Q: What does r2SCAN, of the electrons alone give for KSbTe2 [Fd-3m]?
A: The birefringence is 0.000 and the index of refraction is 3.455.

Q: What does r2SCAN, of the electrons alone give for tantalum niobium oxide (TaNbO5) [P-1]?
A: The birefringence is 0.238 and the index of refraction is 2.330.

Q: What does r2SCAN, of the electrons alone, at long wavelengths give for CuGaI4 [I-4]?
A: The birefringence is 0.105 and the index of refraction is 2.206.

Q: What does r2SCAN, of the electrons alone, at long wavelengths give for KSeCN [R3m]?
A: The birefringence is 0.329 and the index of refraction is 1.671.

Q: What does r2SCAN, of the electrons alone give for lead sulfide (PbS) [I41/amd]?
A: The birefringence is 0.610 and the index of refraction is 3.482.
As measured, PbS (Fm-3m) has a refractive index of 3.91.

Task: estimate the r2SCAN, of the electrons alone, at long wavelengths result for LaBiO2Cl2 [P4/nmm].
Answer: birefringence 0.164 and index of refraction 2.223

Task: estimate the r2SCAN, of the electrons alone, at long wavelengths result for HgVO3 [P-1].
Answer: birefringence 0.462 and index of refraction 2.406

Q: What does r2SCAN, of the electrons alone, at long wavelengths give for zirconium bromide (ZrBr2) [C2/m]?
A: The birefringence is 2.518 and the index of refraction is 3.251.

Q: What does r2SCAN, of the electrons alone, at long wavelengths give for Bi2GeSe4 [R-3m]?
A: The birefringence is 0.935 and the index of refraction is 4.377.

Q: What does r2SCAN, of the electrons alone, at long wavelengths give for potassium magnesium bromide (KMgBr3) [P63/mmc]?
A: The birefringence is 0.013 and the index of refraction is 1.700.

Task: estimate the r2SCAN, of the electrons alone, at long wavelengths result for NaAs4O6Cl [C2/m].
Answer: birefringence 0.308 and index of refraction 1.890